{"compound": "RbYS₂", "space_group": "R-3m", "method": "the Bethe-Salpeter equation (on r2SCAN's bands)", "Eb^BSE (lowest singlet exciton) [eV]": 0.526, "E(first bright exciton) − E(S1) [meV]": 0.000, "energy of the first non-dark singlet exciton relative to the lowest singlet [meV]": 0.000, "total oscillator strength of the lowest bright exciton [per nm³]": 0.49, "oscillator strength f of the lowest-energy bright exciton, maximized over light polarization [per nm³]": 0.7, "ΔEST [meV]": 128.6}
{"compound": "Cs₂ScGaCl₆", "space_group": "Fm-3m", "method": "the Bethe-Salpeter equation (on r2SCAN's bands)", "Eb^BSE (lowest singlet exciton) [eV]": 0.641, "ΔEST [meV]": 198.8}